First-principles data

Formula	Space group	Functional	Result
Cs2ReCl6	Fm-3m	MACE-MPA-0 (machine-learned potential)	unit cell volume 1207 Å³; number of atoms in the cell 36; volume per atom 33.53 Å³
Al2 As5 B1 Ga1 In1	Cm	PET-OMAD-S (machine-learned potential)	unit cell volume 432.9 Å³; number of atoms in the cell 20
Hf1 Si1 W1	Pnma	r2SCAN meta-GGA	unit cell volume (Z = 4) 196.9 Å³
Ir1 Sn1	P-62m	r2SCAN meta-GGA	unit cell volume 119.3 Å³; number of atoms in the cell 6; volume per atom 19.88 Å³
ordered Hf0.5Ti1.5NiSi2	Amm2	r2SCAN meta-GGA	unit cell volume (20 atoms) 283.7 Å³
Cd1 Se2 Te3 Zn4	R3m	Stillinger-Weber (force field)	unit cell volume (hexagonal axes) 812.0 Å³; number of formula units Z 3
Cr1 Mo5	Cmmm	r2SCAN meta-GGA	unit cell volume 181.3 Å³; number of atoms in the cell 12
potassium pentafluoroaluminate	P4/mmm	r2SCAN0	unit cell volume 126.9 Å³; number of atoms in the cell 8